Simulation summary

| Compound | Symmetry | System | Theory | Remark | Result |
|---|---|---|---|---|---|
| TaNbPt2S6Se2 | Cm | -4.5% biaxial strain in the (001) plane, other dimensions held | rVV10 | - | mean density of states in a window of roughly ±0.4 eV centred on EF 0.368 states/eV per atom; strain energy Es 37.31 meV/atom; average in-plane stress (tensile positive) -7.396 GPa |
| tetragonal PdAuIn₂ | P4/mmm | - | r2SCAN+rVV10 | doubtful | mean density of states in a window of roughly ±0.4 eV centred on EF 0.248 states/eV per atom |
| tetragonal CaSn₂Cd₃O₆ | P4mm | - | HSE06+D3(BJ) | - | mean density of states in a window of roughly ±0.4 eV centred on EF 0.052 states/eV per atom |
| A15 Mo₃Al | Pm3̄n | Pb_Mo center, 1 in every 24 substituted | PBEsol | - | mean density of states in a window of roughly ±0.4 eV centred on EF 0.535 states/eV per atom |